r2SCAN, Reuss's bound at 300 K run on V3TiB8 (space group P6/mmm) finished: Reuss bulk modulus at 300 K by r2SCAN = 270.8 GPa
r2SCAN, Reuss's bound at 300 K run on MnPaC2 (space group P4/nmm) finished: Reuss bulk modulus at 300 K by r2SCAN = 214.5 GPa
r2SCAN, Reuss's bound at 300 K run on ZrNbC2 (space group R-3m) finished: Reuss bulk modulus at 300 K by r2SCAN = 262.2 GPa
r2SCAN, Reuss's bound at 300 K run on Hf2Ba3O7 (space group I4/mmm) finished: Reuss bulk modulus at 300 K by r2SCAN = 128.4 GPa